Calculated properties

formula; symmetry; theory; net moment per formula unit [μB]
monoclinic MnPdRh2S8; P2/m, #10; r2SCAN; 3.27